Within r2SCAN meta-GGA, a (11-20)-oriented surface of Mn2Ni8Ga4AlSi [R-3m, rhombohedral] is found to have a work function of 4.75 eV.

A missing sulfur atom (v_{S}) in Mg6Se5S [C2/m, monoclinic] was studied in r2SCAN with HSE06 band edges (remark: further charges may be stable), where its emission width at 300 K (hole capture at charge +1) equals 0.51 eV.

TbB12 [Fm-3m, cubic] was studied in r2SCAN meta-GGA, where its volume equals 8.1 Å³ per atom.

Within r2SCAN meta-GGA, LaOSe [I4/mmm, tetragonal] is found to have a calculated band gap of 1.42 eV.

Within r2SCAN meta-GGA, MnCuZn2 [P4/mmm, tetragonal] is found to have a field gradient Vzz (Mn) of -0.16 ×10²¹ V/m², a field gradient's asymmetry (Mn) of 0.00, a quadrupole coupling size (Mn) of 1.25 MHz, a highest NQR line (Mn) of 0.375 MHz, a field gradient Vzz (Cu) of 1.44 ×10²¹ V/m² and a field gradient's asymmetry (Cu) of 0.00.

Zn9Ga2Al [P4/mmm, tetragonal] was studied in r2SCAN meta-GGA, where its width of hyperbolic range equals 0.00 eV and its mean interband ε2 from 800 to 2500 nm equals 33.

LiScSn [F-43m, cubic] (temperature: 300, grain: 50, mass of: Li, mass: 14.0) was studied in Boltzmann equation in PET-MAD, on a structure that the potential relaxed and DFT didn't, with Li's mass set to 14, where its share of the lattice thermal conductivity that is tunnelling between modes at 300 K by the Boltzmann equation in a learned potential, with one element's mass changed equals 1.32 %, its share of the heat-carrying phonons' scattering that is by four-phonon collisions at 300 K by the Boltzmann equation in a learned potential, with one element's mass changed equals 8.1 %, its free path beyond which half of the heat is carried at 300 K by the Boltzmann equation in a learned potential, with one element's mass changed equals 100.1 nm, its lattice thermal conductivity along a at 300 K by the Boltzmann equation in a learned potential, with one element's mass changed equals 7.96 W/(m K), its lattice thermal conductivity along b at 300 K by the Boltzmann equation in a learned potential, with one element's mass changed equals 7.96 W/(m K) and its lattice thermal conductivity along c at 300 K by the Boltzmann equation in a learned potential, with one element's mass changed equals 7.96 W/(m K).

CrVO3 [P-1, triclinic] was studied in r2SCAN+U, where its Curie Weiss temperature equals -74 K.

LaSi3 [P63/mmc, hexagonal] was studied in r2SCAN meta-GGA, where its colour CIELAB (L*) equals 84, its colour CIELAB (a*) equals -2, its colour CIELAB (b*) equals 4 and its colour CIELAB (C*) equals 4.

Within HISS, Mg4Zn4S5Se3 [R3m] is found to have a calculated smallest direct gap of 3.383 eV.

AlB6N7 [R3, rhombohedral] was studied in GFN1-xTB (tight binding), where its hole mass (harmonic mean over directions) equals 5.040 m_e, its shear modulus (Hill average) equals 59.90 GPa, its Young's modulus (Hill average) equals 152.7 GPa, its elastic constant C11 equals 554.8 GPa and its elastic constant C12 equals 153.3 GPa.

AgSc(CO3)2 [C2/c, monoclinic] was studied in r2SCAN meta-GGA, where its distance to the next valence band equals 0.00 eV.